Simulation summary

When Zr2V4Zn3N3 in #15 is calculated with r2SCAN meta-GGA, the bulk elastic modulus is 179 GPa.